Calculated properties

crystal; space group; functional; result
Ti4PdCu; P4/mmm; PBEsol+DMFT; Sommerfeld coefficient γ 6.966 mJ/(mol K²)
NbCrSi4; C2/m, #12; r2SCAN meta-GGA; "distance to the convex hull 113 meV atom⁻¹; crystal binding energy relative to isolated atoms 5.05 eV atom⁻¹; Fermi-level density of states 0.33 per eV per atom; bare electronic specific heat coefficient γ 4.68 mJ/(mol K²); crystallographic density Dx 5.40 g/cm3"
YbGa5; I4/mmm; r2SCAN meta-GGA; "distance to the convex hull 5 meV atom⁻¹; crystal binding energy relative to isolated atoms 3.06 eV atom⁻¹; Fermi-level density of states 0.29 per eV per atom; bare electronic specific heat coefficient γ 4.14 mJ/(mol K²); crystallographic density Dx 7.46 g/cm3; DFT+SOC formation energy -0.350 eV atom⁻¹"
Mn2Co; Cmcm; r2SCAN meta-GGA; "distance to the convex hull 63 meV atom⁻¹; crystal binding energy relative to isolated atoms 3.89 eV atom⁻¹; Fermi-level density of states 0.27 per eV per atom; bare electronic specific heat coefficient γ 1.95 mJ/(mol K²); crystallographic density Dx 7.53 g/cm3"
Tl3Sc2VSe6; C2/m; r2SCAN+rVV10; "distance to the convex hull 22 meV atom⁻¹; crystal binding energy relative to isolated atoms 4.27 eV atom⁻¹; Fermi-level density of states 0.10 per eV per atom; bare electronic specific heat coefficient γ 2.9 mJ/(mol K²); crystallographic density Dx 6.84 g/cm3; DFT+SOC formation energy -1.180 eV atom⁻¹"
LuPdAl; P-62m, #189; r2SCAN meta-GGA; "distance to the convex hull 16 meV atom⁻¹; crystal binding energy relative to isolated atoms 4.91 eV atom⁻¹; Fermi-level density of states 0.57 per eV per atom; bare electronic specific heat coefficient γ 4.05 mJ/(mol K²); crystallographic density Dx 9.03 g/cm3"
Mg6PdIn3; P2_1/m, #11; r2SCAN meta-GGA; "distance to the convex hull 39 meV atom⁻¹; crystal binding energy relative to isolated atoms 2.39 eV atom⁻¹; Fermi-level density of states 0.36 per eV per atom; bare electronic specific heat coefficient γ 8.4 mJ/(mol K²); crystallographic density Dx 4.70 g/cm3"
Ti3Rh4Ga; Pmma, #51; r2SCAN meta-GGA; "distance to the convex hull 47 meV atom⁻¹; crystal binding energy relative to isolated atoms 5.67 eV atom⁻¹; Fermi-level density of states 0.75 per eV per atom; bare electronic specific heat coefficient γ 14.24 mJ/(mol K²); crystallographic density Dx 8.99 g/cm3"